Simulation summary

## Rb₃Ta₂NCl₁₀ (I4/mmm)
r²SCAN+rVV10 results
V_zz at the Ta nucleus: -31.8 ×10²¹ V/m²
EFG asymmetry (Ta): 0.00
magnitude of C_Q(Ta): 2440 MHz
highest-frequency Ta NQR line: 523 MHz
V_zz at the N nucleus: -4.30 ×10²¹ V/m²
EFG asymmetry (N): 0.00

## CaBi₅ (Cmmm)
r²SCAN+rVV10 results
V_zz at the Ca nucleus: 0.87 ×10²¹ V/m²
EFG asymmetry (Ca): 0.86
magnitude of C_Q(Ca): 0.856 MHz
highest-frequency Ca NQR line: 0.169 MHz

## Hf₂Mn₃Al (P6₃/mmc)
r2SCAN results
V_zz at the Hf nucleus: 2.55 ×10²¹ V/m²
EFG asymmetry (Hf): 0.55
magnitude of C_Q(Hf): 208 MHz
highest-frequency Hf NQR line: 43.1 MHz
V_zz at the Mn nucleus: 3.14 ×10²¹ V/m²
EFG asymmetry (Mn): 0.25

## Ti₄CrSb₂ (I4/mcm)
r2SCAN results
V_zz at the Ti nucleus: 1.59 ×10²¹ V/m²
EFG asymmetry (Ti): 0.16
magnitude of C_Q(Ti): 9.51 MHz
highest-frequency Ti NQR line: 2.03 MHz
V_zz at the Cr nucleus: -1.89 ×10²¹ V/m²
EFG asymmetry (Cr): 0.00

## TiTaNi (Fddd)
r2SCAN results
V_zz at the Ti nucleus: -2.08 ×10²¹ V/m²
EFG asymmetry (Ti): 0.96
magnitude of C_Q(Ti): 12.4 MHz
highest-frequency Ti NQR line: 2.40 MHz
V_zz at the Ta nucleus: -21.5 ×10²¹ V/m²
EFG asymmetry (Ta): 0.73

## SrRh₆Sn₃Sb (P6̄m2)
r2SCAN results
V_zz at the Sr nucleus: -2.67 ×10²¹ V/m²
EFG asymmetry (Sr): 0.00
magnitude of C_Q(Sr): 19.7 MHz
highest-frequency Sr NQR line: 3.28 MHz
V_zz at the Sn nucleus: 12.6 ×10²¹ V/m²
EFG asymmetry (Sn): 0.59

## Hg₅Tl₂Te (Cm)
r2SCAN results
V_zz at the Te nucleus: -13.4 ×10²¹ V/m²
EFG asymmetry (Te): 0.30

## NaLa2RhO6 (P21/c)
r2SCAN results
V_zz at the Na nucleus: 0.86 ×10²¹ V/m²
EFG asymmetry (Na): 0.64
magnitude of C_Q(Na): 2.17 MHz
highest-frequency Na NQR line: 1.15 MHz
V_zz at the La nucleus: -10.7 ×10²¹ V/m²
EFG asymmetry (La): 0.26

## Sr₂Rh₃AuBi₄ (P4̄m2)
r²SCAN+rVV10 results
V_zz at the Sr nucleus: -0.61 ×10²¹ V/m²
EFG asymmetry (Sr): 0.61
magnitude of C_Q(Sr): 4.52 MHz
highest-frequency Sr NQR line: 0.731 MHz

## Pb2ZnF6 (P42/ncm)
r2SCAN results
V_zz at the Pb nucleus: -6.96 ×10²¹ V/m²
EFG asymmetry (Pb): 0.09
V_zz at the Zn nucleus: 2.23 ×10²¹ V/m²
EFG asymmetry (Zn): 0.56
magnitude of C_Q(Zn): 6.57 MHz
highest-frequency Zn NQR line: 1.87 MHz

## LiYbBO3 (P21/c)
r2SCAN results
V_zz at the Li nucleus: -0.074 ×10²¹ V/m²
EFG asymmetry (Li): 0.74
magnitude of C_Q(Li): 0.071 MHz
highest-frequency Li NQR line: 0.039 MHz
V_zz at the B nucleus: 2.57 ×10²¹ V/m²
EFG asymmetry (B): 0.08

## RuRh4Pt4 (I4/mmm)
r2SCAN results
V_zz at the Ru nucleus: 0.85 ×10²¹ V/m²
EFG asymmetry (Ru): 0.00
magnitude of C_Q(Ru): 9.43 MHz
highest-frequency Ru NQR line: 2.83 MHz
V_zz at the Rh nucleus: -0.52 ×10²¹ V/m²